Calculated properties

Q: What does MACE-MPA-0 (machine-learned potential) give for ordered Ga₁.₅In₀.₅O₃ [Cm]?
A: The unit cell volume is 244.8 Å³ and the number of atoms in the cell is 20.

Q: What does r2SCAN give for Co4 Cu1 Pt1 [Pmm2]?
A: The unit cell volume (Z = 1) is 70.78 Å³ and the volume per atom is 11.80 Å³.

Task: estimate the r2SCAN result for Ru3Rh6Pt2 [P-1].
Answer: unit cell volume (Z = 1) 153.1 Å³

Q: What does rev-vdW-DF2 give for WTi2S2Te4 [P3m1]?
A: The unit cell volume is 214.9 Å³, the number of atoms in the cell is 9 and the volume per atom is 23.88 Å³.

Q: What does TM give for Sn1 Ta1 [P2₁3]?
A: The unit cell volume is 156.4 Å³ and the number of formula units Z is 4.

Q: What does r2SCAN give for 6H-perovskite Ba₃YRu₂O₉?
A: The unit cell volume is 438.0 Å³ and the number of formula units Z is 2.

Q: What does r2SCAN give for B2 Fe1 Rh1 Ru4 Ti2 [P2/m]?
A: The unit cell volume (Z = 2) is 247.6 Å³ and the volume per atom is 12.38 Å³.

Q: What does TM give for Ge1 Lu1 N1 O2 [Imma]?
A: The unit cell volume (Z = 4) is 212.9 Å³.

Task: estimate the PBEsol result for O8 Ti1 V3 [Pm].
Answer: unit cell volume 189.1 Å³, number of formula units Z 1 and volume per atom 15.76 Å³

Task: estimate the r²SCAN+D3(BJ)-ATM result for Mg2 Mo1 O8 Sc2 W1 [C2/m] (remark: not the ground state).
Answer: unit cell volume 323.9 Å³ and number of atoms in the cell 28

Q: What does r²SCAN+rVV10 give for BaPo [Fm-3m]?
A: The unit cell volume (8 atoms) is 365.2 Å³.

Q: What does r2SCAN give for La1 P2 Y1 [P4/mmm]?
A: The unit cell volume (Z = 1) is 102.0 Å³.

Task: estimate the HISS result for Ba2 Ga1 Hg3 [Pmm2].
Answer: unit cell volume (Z = 1) 187.7 Å³

Q: What does PBE+D3(BJ) give for As1 Br1 Mg2 [P3m1]?
A: The unit cell volume is 310.7 Å³ and the number of atoms in the cell is 12.

Q: What does r²SCAN0 give for As1 K1 Se2 [Cc]?
A: The unit cell volume (Z = 8) is 1022 Å³ and the volume per atom is 31.95 Å³.

Q: What does r2SCAN give for Co3 Ni2 Pd1 [C2/m]?
A: The unit cell volume (Z = 4) is 274.8 Å³.

Q: What does r2SCAN give for HfTi3CN3 [Amm2]?
A: The unit cell volume is 163.7 Å³ and the number of atoms in the cell is 16.

Task: estimate the r2SCAN result for Zr6CoBi2 [P-62m].
Answer: unit cell volume (9 atoms) 198.5 Å³

Q: What does PBEsol give for Pd3 Si1 [Pnma]?
A: The unit cell volume (Z = 4) is 227.2 Å³.

Q: What does PBEsol give for Sn2Ge2SSe2Te [Pmm2]?
A: The unit cell volume is 198.0 Å³, the number of formula units Z is 1 and the volume per atom is 24.76 Å³.

Task: estimate the r2SCAN result for Al1 Cu2 O4 V1 [P3̄m1].
Answer: unit cell volume (8 atoms) 83.24 Å³

Q: What does r2SCAN give for Cl2 Li5 S4 Sb1 [Amm2]?
A: The unit cell volume is 479.8 Å³ and the number of atoms in the cell is 24.

Q: What does MACE-MPA-0+D3(BJ) (machine-learned potential) give for O3 Sc2 [R3m]?
A: The unit cell volume (hexagonal axes, 15 atoms) is 184.8 Å³ and the volume per atom is 12.32 Å³.

Q: What does r2SCAN give for Cl6 Fe1 K1 Lu1 [P312]?
A: The unit cell volume (Z = 1) is 257.2 Å³ and the volume per atom is 28.58 Å³.

Q: What does r²SCAN+rVV10 give for Cl6 Cu2 Te1 [R3̄]?
A: The unit cell volume (hexagonal axes) is 634.2 Å³, the number of formula units Z is 3 and the volume per atom is 23.49 Å³.

Q: What does r2SCAN give for CsKRb2Li4Te4 [I4mm]?
A: The unit cell volume is 788.4 Å³ and the number of atoms in the cell is 24.

Q: What does HSE06 give for Ag2 Ge1 S3 [Cmc2₁]?
A: The unit cell volume (Z = 4) is 544.8 Å³.

Q: What does MACE-MPA-0 (machine-learned potential) give for Cu1 Ir2 W1 [I4/mmm]?
A: The unit cell volume is 112.9 Å³ and the number of atoms in the cell is 8.

Task: estimate the rMS-RPBEl result for Bi4 O4 Se1 Te1 [Cmmm].
Answer: unit cell volume (Z = 2) 395.4 Å³

Task: estimate the r²SCAN+D3(BJ) result for Bi4 Te3 [R3̄m].
Answer: unit cell volume (hexagonal axes) 1470 Å³ and number of formula units Z 6

Q: What does PBE give for Hf3 O10 Sr4 [I4/mmm]?
A: The unit cell volume (Z = 2) is 503.9 Å³.

Task: estimate the r2SCAN result for Zr2Mo2C3 [R-3m].
Answer: unit cell volume (hexagonal axes, 21 atoms) 267.8 Å³